Simulation summary

| Compound | Symmetry | Theory | Remark | Result |
|---|---|---|---|---|
| Ge2N4Sn | R3m | DFT-LDA | - | unit cell volume (hexagonal axes, 42 atoms) 448.8 Å³ |
| Sn2PbGe2STe4 | P1 | DFT-LDA | - | unit cell volume (Z = 1) 277.2 Å³ |
| CoGe2La | Cmcm | r2SCAN meta-GGA | - | unit cell volume 310.4 Å³; number of atoms in the cell 16; volume per atom 19.40 Å³ |
| MnNaSe2 | I-4m2 | PET-OMat-S (machine-learned potential) | - | unit cell volume (8 atoms) 189.6 Å³; volume per atom 23.70 Å³ |
| Ti5NbC6 | C2/m | r2SCAN meta-GGA | - | unit cell volume (24 atoms) 247.9 Å³ |
| NiY2Zn | Fm-3m | r2SCAN meta-GGA | - | unit cell volume (Z = 4) 332.4 Å³ |
| Cl9Rb3Sb2 | P321 | DFT (PBEsol) | doubtful | unit cell volume (14 atoms) 447.3 Å³ |
| CFeSc | P42/mmc | r2SCAN meta-GGA | - | unit cell volume 81.06 Å³; number of formula units Z 2; volume per atom 13.51 Å³ |